## KRb2TeH (P4/mmm, tetragonal)
DFT (LDA) results
cell volume: 152.7 Å³
number of atoms in the cell: 5
volume per atom: 30.54 Å³

## arsenic trisulfide (Pnma, orthorhombic)
HSE06+D3(BJ) results
cell volume: 407.1 Å³
number of formula units Z: 4
volume per atom: 20.36 Å³